Simulation summary

## BaSrMgTaO6 (space group F-43m, No. 216)
r²SCAN results
unit-cell volume (40 atoms): 532.8 Å³

## Cs2BrClF4 (space group P2/m, No. 10)
PET-MAD-S 1.6 (machine-learned potential) results
unit-cell volume: 217.8 Å³
number of formula units Z: 1

## LiNO3 (space group R3m)
MACE-MPA-0 (machine-learned potential) results
unit-cell volume (hexagonal axes): 187.4 Å³
number of atoms in the cell: 15

## K3AcBr6 (space group C2/m)
r²SCAN0 results
unit-cell volume (20 atoms): 841.2 Å³